We ran a photovoltaic cell's simulation (drift-diffusion, with HSE06's gap and AMSET on r2SCAN's bands) on MgGa$_2$SiAs$_4$ (I$\bar{4}$2m, tetragonal) (light: sun, lifetime: 1, gap: HSE06, bands: semilocal) and found that its cell efficiency in sunlight is 17.9 %, its open-circuit voltage in sunlight is 0.89 V, its short-circuit current per watt in sunlight is 251 mA/W and its fill factor in sunlight is 80 %.